First-principles data

Task: estimate the DFT (r2SCAN) result for Ca1 La1 Ni1 Rh1 (Amm2).
Answer: energy above the ground-state hull 63 meV atom⁻¹, cohesion energy 4.43 eV per atom, DOS at EF 0.26 per eV per atom, γ_bare 2.44 mJ/(mol K²) and density 6.24 g/cm3

Task: estimate the PBEsol+DMFT result for Cl1 I1 Ni2 S2 (Pmm2).
Answer: Sommerfeld coefficient 13.686 mJ/(mol K²)